Crystal, Space group, Functional, ΔEf [eV per atom]
BaYTe2, R-3m, DFT (PBEsol), -1.6